First-principles data

Task: estimate the r²SCAN+U result for AlMo3O6 [R-3].
Answer: unit-cell volume (hexagonal axes) 663.0 Å³ and number of atoms in the cell 60

Task: estimate the HSE12 result for FeRuPd6Ni4 [C2/m].
Answer: unit-cell volume (Z = 2) 335.9 Å³ and volume per atom 13.99 Å³

Q: What does r2SCAN give for BaOs2O6 [P-31m]?
A: The unit-cell volume (Z = 1) is 137.0 Å³.

Q: What does r2SCAN give for WNbCSn [P-6m2]?
A: The unit-cell volume (Z = 2) is 122.7 Å³ and the volume per atom is 15.34 Å³.

Task: estimate the r²SCAN+D4 result for lanthanum trifluoride (LaF3) [P6_3/mmc].
Answer: unit-cell volume (Z = 2) 101.7 Å³

Q: What does r2SCAN give for CaAgIrF6 [P-31c]?
A: The unit-cell volume (18 atoms) is 271.6 Å³ and the volume per atom is 15.09 Å³.

Task: estimate the r2SCAN result for Sc3RuPt2Ga3 [P-62m].
Answer: unit-cell volume (Z = 1) 151.9 Å³

Q: What does PBE give for CoPdSi2 [P2_1]?
A: The unit-cell volume is 100.9 Å³ and the number of formula units Z is 2.

Q: What does r²SCAN+rVV10 give for hauerite (manganese disulfide)?
A: The unit-cell volume is 218.6 Å³, the number of formula units Z is 4 and the volume per atom is 18.22 Å³.

Task: estimate the PET-OMat-S (machine-learned potential) result for In3AlAs3Bi [R3m].
Answer: unit-cell volume (hexagonal axes) 729.8 Å³ and number of formula units Z 3

Task: estimate the EAM (force field) result for body-centered cubic palladium.
Answer: unit-cell volume (2 atoms) 30.34 Å³ and volume per atom 15.17 Å³

Q: What does r²SCAN+rVV10 give for KCdGeAs2 [P-1]?
A: The unit-cell volume (Z = 4) is 518.6 Å³.

Q: What does r2SCAN give for PdCd2Ga [F-43m]?
A: The unit-cell volume (Z = 4) is 284.0 Å³.

Q: What does PBEsol give for Ti4Mo [P2_1/m]?
A: The unit-cell volume is 160.9 Å³ and the number of formula units Z is 2.

Task: estimate the vdW-DF2 result for cadmium titanium oxide (CdTiO3) [Cmc2_1].
Answer: unit-cell volume (Z = 4) 253.0 Å³ and volume per atom 12.65 Å³

Task: estimate the r2SCAN result for InAl2Sb3 [P3m1].
Answer: unit-cell volume 188.0 Å³ and number of atoms in the cell 6